Simulation summary

## diamond cubic Si (Fd-3m), N on Si's site next to interstitial O
r²SCAN results
charge-state transition level (0/+1) referenced to the VBM: 0.00 eV
charge-state transition level (-1/0) referenced to the VBM: 0.72 eV

## alpha-quartz SiO2 (P3221), C on O's site next to P on Si's site
PBE0 results
remark: C_O–P_Si(-1) is lower with its parts further apart; C_O–P_Si(-3) has rearranged away from the named sites; the host may rearrange around C_O–P_Si(-3); C_O–P_Si(-3) may not be converged; at or just beyond a band edge in HSE06
charge-state transition level (-3/-1) referenced to the VBM: 8.27 eV

## HZO (P21, no. 4), point defect P_O, crystallographic site 2a located at 0.43, 0.14, 0.37
r2SCAN with HSE06 band edges results
remark: further charges may be stable
charge-state transition level (+1/+3) referenced to the VBM: 2.75 eV
charge-state transition level (+1/+3) under the CBM: 2.95 eV
charge-state transition level (-1/+1) referenced to the VBM: 3.20 eV
charge-state transition level (-1/+1) under the CBM: 2.50 eV

## m-hafnia, nearest-neighbor N_O–S_O pair
r²SCAN results
remark: the host may rearrange around N_O–S_O(+3); a level of N_O–S_O may be missing
charge-state transition level (+1/+3) referenced to the VBM: 1.03 eV

## barium molybdate (P21/m, no. 11), point defect Co_Mo
r2SCAN with HSE06 band edges results
charge-state transition level (0/+1) referenced to the VBM: 1.24 eV
charge-state transition level (0/+1) under the CBM: 4.36 eV
charge-state transition level (-1/0) referenced to the VBM: 2.56 eV
charge-state transition level (-1/0) under the CBM: 3.04 eV
charge-state transition level (-2/-1) referenced to the VBM: 3.47 eV
charge-state transition level (-2/-1) under the CBM: 2.13 eV

## amorphous W0.25O0.75, point defect Cu_i, average over sites
HSE results
remark: this method failed its lab check; a learned potential made the glass; the carrier often lies away from the defect
charge-state transition level (+2/+3) referenced to the VBM: 0.76 eV
charge-state transition level (+2/+3) under the CBM: 3.01 eV
charge-state transition level (0/+1) referenced to the VBM: 3.36 eV
charge-state transition level (0/+1) under the CBM: 0.41 eV

## Bi2WO4(TeO3)2 (C2/c, no. 15), point defect F_O, site (0.22, -0.0, 0.45), multiplicity 8, Wyckoff letter f
HSE results
charge-state transition level (-1/+1) referenced to the VBM: 2.88 eV
charge-state transition level (-1/+1) under the CBM: 1.02 eV

## AlGeP (P3m1), O on P's site, site 1c at 2/3 1/3 0.41
r2SCAN with HSE06 band edges results
charge-state transition level (-1/0) referenced to the VBM: 0.47 eV
charge-state transition level (-1/0) under the CBM: 0.82 eV

## TlLaGeSe4 (Pbca, no. 61), vanadium replacing Ge
HSE results
charge-state transition level (0/+1) referenced to the VBM: 0.56 eV
charge-state transition level (0/+1) under the CBM: 1.43 eV
charge-state transition level (-1/0) referenced to the VBM: 0.96 eV
charge-state transition level (-1/0) under the CBM: 1.03 eV

## LiB13C2 (Imma, no. 74), point defect V_C
r2SCAN with HSE06 band edges results
charge-state transition level (-2/-1) referenced to the VBM: 1.98 eV
charge-state transition level (-2/-1) under the CBM: 1.41 eV

## lithium hafnate (C2/c, no. 15), point defect H_i
r2SCAN with HSE06 band edges results
charge-state transition level (-1/+1) referenced to the VBM: 4.50 eV
charge-state transition level (-1/+1) under the CBM: 1.51 eV

## perovskite YGaO3, point defect F_O, Wyckoff 8d, x = 0.2, y = 0.55, z = 0.7
HSE results
remark: further charges may be stable
charge-state transition level (-1/+1) referenced to the VBM: 5.68 eV
charge-state transition level (-1/+1) under the CBM: 0.13 eV

## TeSe5 (C2, no. 5), point defect H_i
HSE results
charge-state transition level (-1/+1) referenced to the VBM: 0.78 eV
charge-state transition level (-1/+1) under the CBM: 0.60 eV

## trigonal Se (P3121), N on Se's site
DD-RSH-CAM results
charge-state transition level (0/+1) referenced to the VBM: 0.16 eV
charge-state transition level (0/+1) under the CBM: 1.47 eV
charge-state transition level (-1/0) referenced to the VBM: 0.81 eV
charge-state transition level (-1/0) under the CBM: 0.81 eV

## Cu6TaNbSe8 (F-43m), W on Ta's site
DD-RSH-CAM results
remark: further charges may be stable
charge-state transition level (0/+1) referenced to the VBM: 1.53 eV
charge-state transition level (0/+1) under the CBM: 1.20 eV
charge-state transition level (-1/0) referenced to the VBM: 2.51 eV
charge-state transition level (-1/0) under the CBM: 0.23 eV

## cubic double perovskite barium yttrium tantalate, point defect V_Ta
DD-RSH-CAM results
remark: The perfect crystal gains by a distortion that a defect or a carrier set off in another calculation, so it is probably unstable at 0 K, and these numbers are for the undistorted form
charge-state transition level (+2/+3) referenced to the VBM: 2.19 eV
charge-state transition level (+2/+3) under the CBM: 4.03 eV
charge-state transition level (-1/+2) referenced to the VBM: 2.40 eV
charge-state transition level (-1/+2) under the CBM: 3.82 eV